[DFT (r2SCAN)] Hf2CuSi3 [P2_1/m]: total spin moment = 0.00 μB/formula unit